DFT results

Al₄NAs₂Bi in I4̄; DFT-LDA; lowest optical phonon at the zone centre (negative if imaginary): 86.57 cm⁻¹
NO₂ in P1̄, at 2 GPa; optPBE-vdW; lowest optical phonon at the zone centre (negative if imaginary): 94.97 cm⁻¹